When Zr4IrCu (space group I422) is calculated with r²SCAN, the cell volume (12 atoms) is 233.5 Å³.
When ordered Cd0.5Hg0.5Se0.25Te0.75 (space group Pmm2) is calculated with rev-vdW-DF2, the cell volume (8 atoms) is 280.0 Å³.
When GeAsTe (space group P3m1) is calculated with r²SCAN, the cell volume (3 atoms) is 69.69 Å³.
We ran PET-MAD-S 1.6 (machine-learned potential) on SnSiGe2 (space group Pm) and found that its cell volume is 199.7 Å³ and its number of formula units Z is 2.